First-principles data

Compound  Space group  Theory  Result
trigonal tellurium  -  PBE  volume of the unit cell (3 atoms) 105.0 Å³
RhPd2Pt6  Immm  PET-OMat-S (machine-learned potential)  cell volume 276.2 Å³; number of atoms in the cell 18
trigonal ZnB2I8  P-3m1  PBE+D3(BJ)  conventional cell volume (Z = 1) 420.6 Å³
orthorhombic Pa2CuAu3  Fmmm  r2SCAN  unit-cell volume 962.9 Å³; number of atoms in the cell 48
tetragonal Cu2MgSnTe4  I-4  r2SCAN  volume of the conventional unit cell 478.6 Å³; number of formula units Z 2
cubic Co8N  Fm-3m  PBEsol  volume of the unit cell (36 atoms) 356.5 Å³
Zn2Cd4Se3Te3  P3m1  LDA  volume of the conventional unit cell 333.6 Å³; number of atoms in the cell 12
monoclinic Pb8FeSi6O21  C2/c  r²SCAN+U+rVV10  cell volume 2369 Å³; number of atoms in the cell 144
tetragonal BaAl2Zn2  I4/mmm  TM  cell volume 213.9 Å³; number of atoms in the cell 10
cubic ScHf6N8  Fm-3m  r2SCAN  cell volume V (Z = 4) 721.8 Å³
hexagonal YAuGe  P63mc  SevenNet-0 (machine-learned potential)  unit cell volume 128.2 Å³; number of formula units Z 2; volume per atom 21.37 Å³
cubic perovskite lanthanum cobaltite  -  BLYP  unit cell volume (Z = 1) 58.92 Å³